Cs3IrF6 [C2/m] by r²SCAN -> cell volume (20 atoms) 431.5 Å³
PNO [Cc] by r²SCAN -> cell volume (12 atoms) 150.1 Å³, volume per atom 12.51 Å³
CsCl-type AlPd by GGA-PBE -> cell volume 29.33 Å³, number of formula units Z 1
Yb3SiO [Pnma] by r2SCAN+rVV10 -> cell volume (Z = 4) 394.2 Å³
L12 Pt3Ag [Pm-3m] by DFT-LDA -> cell volume (Z = 1) 59.66 Å³, volume per atom 14.92 Å³
ScNiC2 [P4/nmm] by rev-vdW-DF2 -> cell volume 81.40 Å³, number of formula units Z 2, volume per atom 10.18 Å³
2H-WSeS [P6_3mc] by r²SCAN -> cell volume (Z = 2) 121.6 Å³
K2Mn(SO4)2·2H2O [P-1] by r2SCAN+D3 (remark: D3 may have made this false) -> cell volume (Z = 2) 443.1 Å³, volume per atom 11.66 Å³
hcp Ar by PET-OMat-S+D3(BJ) (machine-learned potential) -> cell volume (2 atoms) 78.28 Å³
KPt2S3 [R-3m] by r²SCAN -> cell volume (hexagonal axes) 835.6 Å³, number of atoms in the cell 36, volume per atom 23.21 Å³
Hf3ZrO8 [P-43m] by r²SCAN -> cell volume 130.3 Å³, number of formula units Z 1, volume per atom 10.86 Å³
ordered Ga2Se0.5Te2.5 [R-3m] by vdW-DF3-opt1 (remark: doubtful: it relaxed to a cell whose proportions differ from the given one's by over 8%) -> cell volume (hexagonal axes, 30 atoms) 757.4 Å³
Rb2SrB3CN2 [P1] by r2SCAN+rVV10 -> cell volume (9 atoms) 236.6 Å³
TaVN2 [P4/mmm] by GGA-PBE (remark: doubtful) -> cell volume 39.66 Å³, number of atoms in the cell 4
MgAg6Al [P4/mmm] by r²SCAN -> cell volume 136.3 Å³, number of formula units Z 1, volume per atom 17.04 Å³
Co2Ag2Ni [I4mm] by PET-OMat-S (machine-learned potential) -> cell volume (Z = 2) 135.9 Å³